crystal; symmetry; theory; Weiss constant θ [K]
SrAgCrSe3; P21/m; r2SCAN; 239
Rb2CoPt2Se4 (rubidium cobalt platinum selenide); C2/m; r²SCAN+rVV10; -21